LDA run on VZrC2 (P4/mmm, tetragonal) finished: energy of formation = -0.52 eV/atom
PBEsol run on cubic HgF2 finished: density = 9.277 g/cm³, mean distance to the nearest neighbour = 2.403 Å, lattice constant a = 5.549 Å, mean distance from the Hg site to its 8 nearest neighbours = 2.403 Å; vs experiment: a = 5.54 Å (fluorite type)
HSEsol run on Cs2AgBi (Cmme) finished: calculated least direct gap = 1.35 eV, density = 5.52 g/cm³, energy above competing phases = 52 meV/atom
evGW0 run on CsNaPdH2 (Cmcm) finished: calculated band gap = 1.20 eV